Computed values

| crystal | symmetry | functional | result |
|---|---|---|---|
| YZnSn2 | P4/nmm | DFT (r2SCAN) | interband part of Im ε(ω) at a photon energy of 3 eV 18; interband part of Im ε(ω) at a photon energy of 5 eV 6.7 |
| Y6Bi2As3Te | C2/m | r2SCAN+rVV10 | interband part of Im ε(ω) at a photon energy of 0.5 eV 1.1; interband part of Im ε(ω) at a photon energy of 0.75 eV 0.84; interband part of Im ε(ω) at a photon energy of 1 eV 3.0; interband part of Im ε(ω) at a photon energy of 1.25 eV 6.4; interband part of Im ε(ω) at a photon energy of 1.5 eV 8.4; interband part of Im ε(ω) at a photon energy of 2 eV 9.2 |
| CaY2S3 | P-3m1 | DFT (r2SCAN) | interband part of Im ε(ω) at a photon energy of 3 eV 0.68; interband part of Im ε(ω) at a photon energy of 5 eV 4.2 |
| MoIr3Al2 | P4/mmm | DFT (r2SCAN) | interband part of Im ε(ω) at a photon energy of 0.5 eV 35; interband part of Im ε(ω) at a photon energy of 0.75 eV 21; interband part of Im ε(ω) at a photon energy of 1 eV 18; interband part of Im ε(ω) at a photon energy of 1.25 eV 19; interband part of Im ε(ω) at a photon energy of 1.5 eV 20; interband part of Im ε(ω) at a photon energy of 2 eV 28 |
| ErSi2 | I41/amd | DFT (r2SCAN) | interband part of Im ε(ω) at a photon energy of 0.5 eV 68; interband part of Im ε(ω) at a photon energy of 0.75 eV 65; interband part of Im ε(ω) at a photon energy of 1 eV 61; interband part of Im ε(ω) at a photon energy of 1.25 eV 36; interband part of Im ε(ω) at a photon energy of 1.5 eV 31; interband part of Im ε(ω) at a photon energy of 2 eV 23 |
| Rh5In4Ga | P4/mmm | DFT (r2SCAN) | interband part of Im ε(ω) at a photon energy of 3 eV 11; interband part of Im ε(ω) at a photon energy of 5 eV 6.9 |
| La2Pd4SnSb3 | P-4m2 | DFT (r2SCAN) | interband part of Im ε(ω) at a photon energy of 0.5 eV 51; interband part of Im ε(ω) at a photon energy of 0.75 eV 35; interband part of Im ε(ω) at a photon energy of 1 eV 20; interband part of Im ε(ω) at a photon energy of 1.25 eV 15; interband part of Im ε(ω) at a photon energy of 1.5 eV 16; interband part of Im ε(ω) at a photon energy of 2 eV 15 |
| ZnSn4 | I4/mmm | DFT (r2SCAN) | interband part of Im ε(ω) at a photon energy of 0.5 eV 108; interband part of Im ε(ω) at a photon energy of 0.75 eV 80; interband part of Im ε(ω) at a photon energy of 1 eV 53; interband part of Im ε(ω) at a photon energy of 1.25 eV 31; interband part of Im ε(ω) at a photon energy of 1.5 eV 19; interband part of Im ε(ω) at a photon energy of 2 eV 9.3 |
| Ni2AuGe4 | R-3m | DFT (r2SCAN) | interband part of Im ε(ω) at a photon energy of 3 eV 19; interband part of Im ε(ω) at a photon energy of 5 eV 8.6 |
| DyNi4P2 | P42/mnm | DFT (r2SCAN) | interband part of Im ε(ω) at a photon energy of 0.5 eV 108; interband part of Im ε(ω) at a photon energy of 0.75 eV 51; interband part of Im ε(ω) at a photon energy of 1 eV 29; interband part of Im ε(ω) at a photon energy of 1.25 eV 24; interband part of Im ε(ω) at a photon energy of 1.5 eV 20; interband part of Im ε(ω) at a photon energy of 2 eV 13 |
| La6AuS5 | C2/m | r2SCAN+rVV10 | interband part of Im ε(ω) at a photon energy of 0.5 eV 51; interband part of Im ε(ω) at a photon energy of 0.75 eV 47; interband part of Im ε(ω) at a photon energy of 1 eV 39; interband part of Im ε(ω) at a photon energy of 1.25 eV 24; interband part of Im ε(ω) at a photon energy of 1.5 eV 10; interband part of Im ε(ω) at a photon energy of 2 eV 3.9 |
| TaRuAu | I4mm | DFT (r2SCAN) | interband part of Im ε(ω) at a photon energy of 3 eV 28; interband part of Im ε(ω) at a photon energy of 5 eV 11 |
| La4SbP2Se | P2/m | r2SCAN+rVV10 | interband part of Im ε(ω) at a photon energy of 3 eV 7.9; interband part of Im ε(ω) at a photon energy of 5 eV 7.6 |
| Hf3Cu8 | Pnma | DFT (r2SCAN) | interband part of Im ε(ω) at a photon energy of 0.5 eV 115; interband part of Im ε(ω) at a photon energy of 0.75 eV 73; interband part of Im ε(ω) at a photon energy of 1 eV 51; interband part of Im ε(ω) at a photon energy of 1.25 eV 36; interband part of Im ε(ω) at a photon energy of 1.5 eV 29; interband part of Im ε(ω) at a photon energy of 2 eV 19 |
| DyCd2 | P6/mmm | DFT (r2SCAN) | interband part of Im ε(ω) at a photon energy of 0.5 eV 19; interband part of Im ε(ω) at a photon energy of 0.75 eV 18; interband part of Im ε(ω) at a photon energy of 1 eV 20; interband part of Im ε(ω) at a photon energy of 1.25 eV 19; interband part of Im ε(ω) at a photon energy of 1.5 eV 21; interband part of Im ε(ω) at a photon energy of 2 eV 11 |
| Ba2Pt4InGa3 | P-4m2 | DFT (r2SCAN) | interband part of Im ε(ω) at a photon energy of 0.5 eV 58; interband part of Im ε(ω) at a photon energy of 0.75 eV 54; interband part of Im ε(ω) at a photon energy of 1 eV 30; interband part of Im ε(ω) at a photon energy of 1.25 eV 24; interband part of Im ε(ω) at a photon energy of 1.5 eV 21; interband part of Im ε(ω) at a photon energy of 2 eV 14 |
| TiMnRuRh | F-43m | DFT (r2SCAN) | interband part of Im ε(ω) at a photon energy of 0.5 eV 59; interband part of Im ε(ω) at a photon energy of 0.75 eV 22; interband part of Im ε(ω) at a photon energy of 1 eV 35; interband part of Im ε(ω) at a photon energy of 1.25 eV 39; interband part of Im ε(ω) at a photon energy of 1.5 eV 32; interband part of Im ε(ω) at a photon energy of 2 eV 31 |
| Hf4IrPt3 | Pmm2 | DFT (r2SCAN) | interband part of Im ε(ω) at a photon energy of 0.5 eV 64; interband part of Im ε(ω) at a photon energy of 0.75 eV 55; interband part of Im ε(ω) at a photon energy of 1 eV 48; interband part of Im ε(ω) at a photon energy of 1.25 eV 30; interband part of Im ε(ω) at a photon energy of 1.5 eV 22; interband part of Im ε(ω) at a photon energy of 2 eV 15 |
| Mn2FeSi | I4/mmm | DFT (r2SCAN) | interband part of Im ε(ω) at a photon energy of 0.5 eV 35; interband part of Im ε(ω) at a photon energy of 0.75 eV 30; interband part of Im ε(ω) at a photon energy of 1 eV 26; interband part of Im ε(ω) at a photon energy of 1.25 eV 27; interband part of Im ε(ω) at a photon energy of 1.5 eV 21; interband part of Im ε(ω) at a photon energy of 2 eV 21 |
| ScNi9Al2 | P4/mmm | DFT (r2SCAN) | interband part of Im ε(ω) at a photon energy of 3 eV 12; interband part of Im ε(ω) at a photon energy of 5 eV 8.1 |
| V3WCr2 | P4/mmm | DFT (r2SCAN) | interband part of Im ε(ω) at a photon energy of 0.5 eV 75; interband part of Im ε(ω) at a photon energy of 0.75 eV 33; interband part of Im ε(ω) at a photon energy of 1 eV 24; interband part of Im ε(ω) at a photon energy of 1.25 eV 19; interband part of Im ε(ω) at a photon energy of 1.5 eV 25; interband part of Im ε(ω) at a photon energy of 2 eV 29 |
| NbAl2 | Cmcm | DFT (r2SCAN) | interband part of Im ε(ω) at a photon energy of 0.5 eV 36; interband part of Im ε(ω) at a photon energy of 0.75 eV 33; interband part of Im ε(ω) at a photon energy of 1 eV 24; interband part of Im ε(ω) at a photon energy of 1.25 eV 19; interband part of Im ε(ω) at a photon energy of 1.5 eV 19; interband part of Im ε(ω) at a photon energy of 2 eV 18 |
| La2Rh2Ir5 | R-3m | DFT (r2SCAN) | interband part of Im ε(ω) at a photon energy of 3 eV 17; interband part of Im ε(ω) at a photon energy of 5 eV 8.5 |
| NiSn | Pbam | DFT (r2SCAN) | interband part of Im ε(ω) at a photon energy of 3 eV 12; interband part of Im ε(ω) at a photon energy of 5 eV 12 |